Computed values

Formula; Theory; Remark; Result
glassy Fe41Zr19Co18P22; r2SCAN meta-GGA; a learned potential made the glass; "harmonic heat capacity (500 K) 0.417 J/(g K); harmonic heat capacity (600 K) 0.422 J/(g K)"
75.4SiO2-9.3Al2O3-15.3CaO glass (mol%); r2SCAN+rVV10; a learned potential made the glass; "harmonic heat capacity (100 K) 0.274 J/(g K); harmonic heat capacity (150 K) 0.425 J/(g K); harmonic heat capacity (200 K) 0.550 J/(g K); harmonic heat capacity (250 K) 0.654 J/(g K); harmonic heat capacity (300 K) 0.740 J/(g K); harmonic heat capacity (400 K) 0.869 J/(g K)"
Si0.95Al0.05O0.907N0.712 glass; r2SCAN+rVV10; a learned potential made the glass; "harmonic heat capacity (500 K) 0.965 J/(g K); harmonic heat capacity (600 K) 1.03 J/(g K)"
As20Sb34Se46 glass; r2SCAN+rVV10; a learned potential made the glass; "harmonic heat capacity (500 K) 0.265 J/(g K); harmonic heat capacity (600 K) 0.266 J/(g K)"